{"formula": "GaKCs₂F₆", "sg": "Fm3̄m, cubic", "xc": "r2SCAN", "volume of the conventional unit cell [Å³]": 724.8, "number of atoms in the cell": 40}
{"formula": "As4SeS2", "sg": "R-3m", "xc": "rev-vdW-DF2", "unit cell volume (hexagonal axes, Z = 3) [Å³]": 448.8}
{"formula": "Nb3Rh2Pt", "sg": "P4/mmm", "xc": "PBEsol", "volume of the conventional unit cell (6 atoms) [Å³]": 92.96}
{"formula": "VPaF₆", "sg": "Fm3̄m, cubic", "xc": "r2SCAN+U", "conventional cell volume (Z = 4) [Å³]": 624.3}
{"formula": "Ru₃Rh", "sg": "P6̄m2, hexagonal", "xc": "PBEsol", "volume of the unit cell (Z = 1) [Å³]": 53.45, "volume per atom [Å³]": 13.36}
{"formula": "beta-Si3N4", "sg": "P63/m", "xc": "SCAN", "cell volume V [Å³]": 144.9, "number of formula units Z": 2}
{"formula": "In₃Ir₂RuLa₃", "sg": "P6̄2m, hexagonal", "xc": "r2SCAN", "unit cell volume (9 atoms) [Å³]": 208.9}
{"formula": "Ta₂Hf₄O₁₃", "sg": "Ima2, orthorhombic", "xc": "r2SCAN", "volume of the conventional unit cell (Z = 4) [Å³]": 804.8, "volume per atom [Å³]": 10.59}
{"formula": "Ni₂MgSi₂", "sg": "I4/mmm, tetragonal", "xc": "r2SCAN", "conventional cell volume (10 atoms) [Å³]": 138.4, "volume per atom [Å³]": 13.84}
{"formula": "VTiSi₄", "sg": "F222, orthorhombic", "xc": "PBEsol", "unit cell volume [Å³]": 314.0, "number of atoms in the cell": 24}
{"formula": "SnPbGe₂Se₄", "sg": "Pm, monoclinic", "xc": "r2SCAN", "unit-cell volume [Å³]": 216.4, "number of formula units Z": 1, "volume per atom [Å³]": 27.05}
{"formula": "Zn₃SrAs₃", "sg": "P6₃/m, hexagonal", "xc": "r2SCAN+rVV10", "unit cell volume (Z = 2) [Å³]": 342.9}
{"formula": "Lu3NbO7", "sg": "Cmcm", "xc": "PBE", "unit cell volume (44 atoms) [Å³]": 551.9}
{"formula": "HfTaB2", "sg": "Amm2", "xc": "r2SCAN", "unit cell volume [Å³]": 96.00, "number of formula units Z": 2}
{"formula": "CaPt2O4", "sg": "P42/mmc", "xc": "r2SCAN", "volume of the unit cell (14 atoms) [Å³]": 184.7}
{"formula": "Pb4Ge2Se4TeS", "sg": "Amm2", "xc": "MACE-MPA-0 (machine-learned potential)", "unit cell volume (24 atoms) [Å³]": 695.6}